Simulation summary

According to r²SCAN+rVV10, Sn (110) (I4$_{1}$/amd)/TaB (010) (Cmcm), coincidence cell 3 has a work of separation of 3.34 J/m², a shortest distance across of 2.79 Å and a contact potential of 0.107 eV.
According to r²SCAN+rVV10, P-3m1 PtSe2(0001) on P63/mmc Ru(0001) has a work of separation of 1.88 J/m², a shortest distance across of 2.44 Å and a contact potential of -0.213 eV.
At the r²SCAN+rVV10 level, Cu$_{3}$Sn (100) (Pmmn)/ThN (111) (Fm-3m) shows a work of separation of 2.71 J/m², a shortest distance across of 2.91 Å and a contact potential of 1.01 eV.
At the r²SCAN+rVV10 level, P4/mmm TiAlN2(001) [rock salt (100)] on R32 Ni3S2(10-11) shows a work of separation of 2.60 J/m², a shortest distance across of 2.42 Å and a contact potential of -2.78 eV.
At the r²SCAN+rVV10 level, Ag (100) (Fm-3m)/PtGe (011) (Pnma) shows a work of separation of 1.83 J/m², a shortest distance across of 2.48 Å and a contact potential of -0.54 eV.
According to r²SCAN+rVV10, ZrW$_{2}$ (110) (Fd-3m)/W (110) (Im-3m) has a work of separation of 5.39 J/m², a shortest distance across of 2.66 Å and a contact potential of -1.01 eV.
According to r²SCAN+rVV10, the Rh (001)/monazite-type LaPO$_{4}$ (010) interface (remark: this method failed a lab check: a work of adhesion's change between two substrates) has a work of separation of 0.86 J/m², a work of adhesion (at most twice the metal's surface energy) of 0.86 J/m² and a contact angle of 136 degrees.
According to r²SCAN+rVV10, Pmc21 AlInN2(010) [wurtzite (10-10)] on P-3m1 ZrS2(0001) has a work of separation of 0.620 J/m², a shortest distance across of 2.57 Å and an interface dipole of -0.397 eV.